Within optB88-vdW, A15 V3Ge [Pm-3n] is found to have a spin moment of V of 0.00 μB.
Within r2SCANh, Pb2(VO)3(SeO3)5 [Pnma, orthorhombic] is found to have a spin moment of V of 0.72 μB.